First-principles data

At the r2SCAN level, Al2AgNaS4 (I-42m) shows a principal EFG component V_zz at the Al site of 0.60 ×10²¹ V/m², an Al quadrupolar asymmetry parameter η_Q of 0.00, an abs(C_Q) for Al of 2.13 MHz, a highest zero-field quadrupole resonance frequency of the Al nuclei of 0.640 MHz, a principal EFG component V_zz at the S site of -9.44 ×10²¹ V/m² and a S quadrupolar asymmetry parameter η_Q of 0.42.
At the HSE06 level, rhombohedral TiBaO3 (R3m) (+2.4% biaxial strain parallel to (0001), zero out-of-plane strain) shows a calculated lowest direct bandgap of 4.622 eV. In the lab, unstrained TiBaO3 (tetragonal, P4mm) shows a smallest direct gap of 3.05 eV (single crystal, 298 K, from k^2 extrapolation, optical absorption edge).
According to r2SCAN+rVV10, La4PTe3 (Cmmm) has a modulus of rigidity (G) of 32.9 GPa, a Young's modulus of elasticity of 84.0 GPa, a Poisson's ratio of 0.28, a mass density of 6.24 g/cm3, an inverse volume compressibility of 62.8 GPa and an elastic anisotropy (universal index) of 2.1.
According to r2SCAN, Ga4In7Sr3 (C2/m) has an intraband plasma frequency of 4.07 eV, a Fermi-surface rms average of v_F of 6.98 ×10⁵ m/s, a product of resistivity and mean free path of 22.5 ×10⁻¹⁶ Ω m², a smallest principal plasma frequency of 3.41 eV, a max. plasma freq. of 4.46 eV and a product of resistivity and electron mean free path along the most favourable axis of 18.7 ×10⁻¹⁶ Ω m².
According to r2SCAN+rVV10, HfPuK2Te4 (P2/m) has a total magnetic moment per atom of 0.7 Bohr magnetons per atom.
According to r2SCAN, Rh4CrMo (Amm2) has an abs(C_Q) for Cr of 1.52 MHz and a highest zero-field quadrupole resonance frequency of the Cr nuclei of 0.863 MHz.
At the r2SCAN with spin–orbit coupling level, HgRb2TeS (P21/m) shows a r2SCAN gap with SOC of 1.25 eV.
According to r2SCAN, La2O2(O2) (C2/m) has a shortest O–O bond length of 1.48 Å and a NN La–O separation of 2.41 Å.
At the r2SCAN level, CuIn8 (I4/mmm) shows a mean Bader effective charge Q_B of Cu of -0.18 e and a mean Bader effective charge Q_B of In of 0.02 e.
At the r2SCAN level, Zn2PdZr2 (C2/m) shows a Zr 4d projected DOS at the Fermi level (states/eV per Zr atom) of 1.31, a Pd 4d projected DOS at the Fermi level (states/eV per Pd atom) of 0.27 and a Zn 3d projected DOS at the Fermi level (states/eV per Zn atom) of 0.020.
At the r2SCAN level, CeNi2Sn2 (I4/mmm) shows an Im ε_inter at ħω = 3 eV of 11 and an Im ε_inter at ħω = 5 eV of 11.
At the r2SCAN+rVV10 level, Ba5Sb5As2 (C2/m) shows a principal EFG component V_zz at the As site of -28.1 ×10²¹ V/m², an As quadrupolar asymmetry parameter η_Q of 0.05, an abs(C_Q) for As of 212 MHz and a highest zero-field quadrupole resonance frequency of the As nuclei of 106 MHz.